S vacancy in Rb2Cu2TiS4 (P42/mcm) was studied in r2SCAN with HSE06 band edges (remark: further charges may be stable), where its number of unpaired electrons in the +1 charge state equals 1 and its number of unpaired electrons in the 0 charge state equals 0.00.
A zirconium-on-lanthanum substitution (Zr_La) in β-La2WO6 (position 4a, x/a = 0.07, y/b = 0.08, z/c = 0.92) was studied in r2SCAN with HSE06 band edges (remark: further charges may be stable), where its number of unpaired electrons in the +2 charge state equals 1, its number of unpaired electrons in the +1 charge state equals 0.00 and its number of unpaired electrons in the 0 charge state equals 1.
Within r2SCAN with HSE06 band edges, O vacancy in normal spinel Mg2TiO4 (Fd-3m) is found to have a number of unpaired electrons in the +2 charge state of 0.00, a number of unpaired electrons in the +1 charge state of 1 and a number of unpaired electrons in the 0 charge state of 0.00.
A nitrogen-on-sulfur substitution (N_S) in tetragonal DyPS4 (#142) (32g site at (0.07, 0.0, 0.84)) was studied in r2SCAN with HSE06 band edges, where its number of unpaired electrons in the +3 charge state equals 0.00, its number of unpaired electrons in the +1 charge state equals 0.00, its number of unpaired electrons in the 0 charge state equals 1 and its number of unpaired electrons in the -1 charge state equals 0.00.
Within r2SCAN with HSE06 band edges, a native oxygen interstitial (O_i) in trigonal ordered Ge0.25Si0.75O2 (#154) is found to have a number of unpaired electrons in the +1 charge state of 1, a number of unpaired electrons in the 0 charge state of 0.00, a number of unpaired electrons in the -1 charge state of 1 and a number of unpaired electrons in the -2 charge state of 0.00.
A nitrogen-on-sulfur substitution (N_S) in orthorhombic HgZn2S3 (mercury zinc sulfide) (#43) (Wyckoff position 16b at (0.0, 0.26, 0.13)) was studied in r2SCAN with HSE06 band edges, where its number of unpaired electrons in the +2 charge state equals 1, its number of unpaired electrons in the +1 charge state equals 0.00 and its number of unpaired electrons in the -1 charge state equals 0.00.
A phosphorus-on-sulfur substitution (P_S) in orthorhombic TlTaS3 (thallium tantalum sulfide) (#62) (4c site (0.31, 0.25, 0.5)) was studied in r2SCAN with HSE06 band edges, where its number of unpaired electrons in the +3 charge state equals 0.00, its number of unpaired electrons in the +2 charge state equals 1, its number of unpaired electrons in the +1 charge state equals 0.00 and its number of unpaired electrons in the -1 charge state equals 0.00.
Within r2SCAN with HSE06 band edges, a hydrogen interstitial defect (H_i) in triclinic Pb5Ti5O14 (lead titanium oxide) (#1) (remark: further charges may be stable) is found to have a number of unpaired electrons in the +1 charge state of 0.00 and a number of unpaired electrons in the 0 charge state of 1.
A cobalt-on-beryllium substitution (Co_Be) in tetragonal ordered BeTe0.6Se0.4 (#119) (reduced coordinates (0, 0, 0.2), position 4e) was studied in r2SCAN with HSE06 band edges (remark: further charges may be stable), where its number of unpaired electrons in the 0 charge state equals 3 and its number of unpaired electrons in the -1 charge state equals 2.
Within r2SCAN+rVV10 with HSE06 band edges, Mg vacancy in K2Mg2AsP (P4mm) is found to have a number of unpaired electrons in the -1 charge state of 1 and a number of unpaired electrons in the -2 charge state of 0.00.
Within r2SCAN+rVV10 with HSE06 band edges, I on Te's site in Nb2SiTe4 (P21/c) (site 4e at 0.12 0.73 0.88) is found to have a number of unpaired electrons in the +1 charge state of 0.00 and a number of unpaired electrons in the 0 charge state of 1.
Within r2SCAN+rVV10 with HSE06 band edges, a phosphorus-on-sulfur substitution (P_S) in rhombohedral RbYS2 (rubidium yttrium sulfide) (#166) is found to have a number of unpaired electrons in the +3 charge state of 0.00, a number of unpaired electrons in the +2 charge state of 1, a number of unpaired electrons in the 0 charge state of 1 and a number of unpaired electrons in the -1 charge state of 0.00.
Within r2SCAN with HSE06 band edges, a lithium-on-magnesium substitution (Li_Mg) in orthorhombic ordered Mg0.75Hg0.25O (#65) (Wyckoff position 4f (0.25, 0.25, 0.5)) (remark: further charges may be stable) is found to have a number of unpaired electrons in the 0 charge state of 1 and a number of unpaired electrons in the -1 charge state of 0.00.
A fluorine-on-oxygen substitution (F_O) in calcium ferrite-type SrSc2O4 (4c site (0.38, 0.25, 0.52)) was studied in r2SCAN with HSE06 band edges (remark: further charges may be stable), where its number of unpaired electrons in the +1 charge state equals 0.00 and its number of unpaired electrons in the 0 charge state equals 1.
A niobium-on-hafnium substitution (Nb_Hf) in rhombohedral Ca2Hf7O16 (calcium hafnium oxide) (#148) (position 3a, x/a = 0, y/b = 0, z/c = 0) was studied in r2SCAN with HSE06 band edges (remark: further charges may be stable), where its number of unpaired electrons in the +1 charge state equals 0.00, its number of unpaired electrons in the 0 charge state equals 1 and its number of unpaired electrons in the -3 charge state equals 0.00.
Zr on Sc's site in wolframite-type ScTaO4 (P2/c) was studied in r2SCAN with HSE06 band edges, where its number of unpaired electrons in the +1 charge state equals 0.00 and its number of unpaired electrons in the 0 charge state equals 1.